First-principles data

Task: estimate the DD-RSH-CAM result for a Cd_Hg center in trigonal HgPo (P3121, no. 152) (3.7% Cd doping) (remark: doubtful: the step to a band edge, which was taken from another method's bands, may not hold here).
Answer: computed largest spacing between adjacent energy levels near the Fermi level 0.439 eV and computed energy gap between occupied and unoccupied states 0.439 eV

Q: What does r2SCAN+SOC give for monoclinic Zn7Ir3 (C2/m, no. 12) (remark: doubtful: it includes the strain energy of another functional's geometry)?
A: The formation enthalpy is -0.2 eV/atom.

Q: What does r2SCAN give for cubic Ta2BaO6 (Fm-3m, no. 225)?
A: The calculated density is 7.79 g/cm^3, the energy above the convex hull of competing phases is 76 meV/atom and the cohesive energy is 7.10 eV/atom.
When Ta2BaO6 (hexagonal, P6/mmm) is measured, the density is 7.65 g/cm³ (experimental density).

Q: What does r2SCAN give for tetragonal AgSe (I4/m, no. 87) (+2.4% [001] uniaxial strain, lateral dimensions fixed)?
A: The mean NN distance is 2.548 Å, the minimum first-shell distance around Ag is 2.548 Å and the maximum first-shell bond length around silver is 2.720 Å.

Task: estimate the r2SCAN result for Rh5GaAl4 (P4/mmm).
Answer: Im ε_inter at ħω = 0.5 eV 13, Im ε_inter at ħω = 0.75 eV 21, Im ε_inter at ħω = 1 eV 21, Im ε_inter at ħω = 1.25 eV 19, Im ε_inter at ħω = 1.5 eV 17 and Im ε_inter at ħω = 2 eV 13

Q: What does r2SCAN give for monoclinic SnPd6Ca2 (C2/m, no. 12)?
A: The Im ε_inter at ħω = 3 eV is 8.9 and the Im ε_inter at ħω = 5 eV is 5.2.

Q: What does r2SCAN give for orthorhombic CdGeAsP (I212121, no. 24) (calculated at 300 K)?
A: The median free path ℓ of the phonons that carry heat is 250 nm, the median group velocity of heat-carrying phonons is 2.3 km/s and the median heat-carrier lifetime is 85 ps.

Q: What does r2SCAN+rVV10 with dielectric-dependent hybrid r2SCAN band edges give for tetragonal AgGaS2 (103) deposited on tetragonal CuAlSe2 (103), fit 2 (remark: not checked against measurements)?
A: The VBO (film − the substrate) is -0.67 eV and the CBO (film − the substrate) is -0.58 eV.

Q: What does r2SCAN give for monoclinic Ru2Mn (C2/m, no. 12)?
A: The shear modulus is 125 GPa, the modulus of elasticity in tension is 313 GPa, the lateral contraction ratio ν is 0.25, the calculated density is 10.6 g/cm^3, the B is 208 GPa and the universal anisotropy index A^U is 0.11.

Task: estimate the r2SCAN result for monoclinic Ag2SrSiSe2S2 (C2, no. 5).
Answer: normalized first moment of the occupied S 3p projected density of states about the VBM -4.11 eV

Task: estimate the r2SCAN result for tetragonal Zn2La2SbAsO2 (P4mm, no. 99).
Answer: c_v at 298 K 0.288 kJ/(kg K)

Q: What does r2SCAN+rVV10 give for triclinic C28H28CuN2O8 (P-1, no. 2)?
A: The ⟨q_Bader⟩(N) is -1.32 e, the ⟨q_Bader⟩(H) is 0.14 e, the ⟨q_Bader⟩(Cu) is 1.22 e, the ⟨q_Bader⟩(C) is 0.26 e and the ⟨q_Bader⟩(O) is -1.23 e.

Task: estimate the HSE06 with spin–orbit coupling result for holes in Ba3SeS2 (P-3m1).
Answer: thermoelectric power (TEP) at 600 K with doping of 1e+18 per cubic centimetre 679 uV/K, thermoelectric power (TEP) at 600 K with doping of 1e+19 per cubic centimetre 482 uV/K, thermoelectric power (TEP) at 600 K with doping of 1e+20 per cubic centimetre 293 uV/K and thermoelectric power (TEP) at 600 K with doping of 1e+21 per cubic centimetre 141 uV/K

Q: What does r2SCAN give for LiH2AsO4 (Pna21)?
A: The electron mass parallel to the c-axis is 0.57 mₑ, the m_e*[010] is 0.59 mₑ and the electron effective mass along [100] is 0.63 mₑ.

Task: estimate the r2SCAN result for monoclinic WTbN3 (P21/m, no. 11).
Answer: nearest-neighbour bond length d(W–N) 1.79 Å and nearest-neighbour bond length d(Tb–N) 2.29 Å

Task: estimate the r2SCAN+rVV10 with HSE06 band edges result for a V_In center in monoclinic InSiTe3 (C2/m, no. 12) (Δμ at the growth limit of lowest defect ΔH_f) (remark: further charges may be stable).
Answer: defect formation energy ΔH_D,q (q = -3, E_F = E_V) 3.73 eV